compound & space group & method & net magnetic moment per formula unit [μB] \\
\hline
In$_{2}$SiO$_{4}$ & Fd$\bar{3}$m, cubic & r2SCAN & 0.00 \\
SrBC3N3 & R-3c & r2SCAN & 0.00 \\